First-principles data

## MgMn5Br12 (C2/m)
r2SCAN+U+rVV10 results
magnetic polarization J: 0.12 T

## AuInTe2 (Pbcn)
r2SCAN+rVV10 results
energy above hull (E_hull): 9 meV per atom
cohesive energy (E_coh): 3.14 eV per atom
D_calc: 7.39 g/cc
ΔEf with SOC: -0.254 eV per atom

## Ba2AgZn4In3 (P-4m2)
r2SCAN results
worst-axis ρ0λ: 35.4 ×10⁻¹⁶ Ω m²

## Ca6Cd2N (Fm-3m), -0.5% (111) biaxial strain
HSE06 results
electronic density of states near the Fermi level (within about 0.2 eV): 0.579 states/eV per atom
strain energy: 0.346 meV per atom
average of the two in-plane principal stresses (tension taken as positive): -0.370 GPa

## InGa3N4 (P63mc)
HSE06 results
formation energy: -0.37 eV per atom

## triclinic stannous pyrophosphate
r2SCAN results
hole effective mass at 14 degrees from the direction perpendicular to the ab plane: 1.2 m₀
effective mass of holes at 6° to the ac-plane normal: 2.6 m₀
hole effective mass at 12° from the a axis: 3.7 m₀

## TaCoIrPt (Pmmm)
r2SCAN results
5d orbital population per Ta atom (occupied states): 3.9
occupied Ta 5d band center relative to the Fermi level: -3.94 eV
3d orbital population per Co atom (occupied states): 7.8
occupied Co 3d band center relative to the Fermi level: -2.38 eV
5d orbital population per Ir atom (occupied states): 8.0
occupied Ir 5d band center relative to the Fermi level: -3.70 eV

## Na6MgS4 (P63mc), point defect Na_i
DD-RSH-CAM results
(+/0) defect level above the top of the valence band: 4.79 eV
donor ionization energy (+/0): 0.07 eV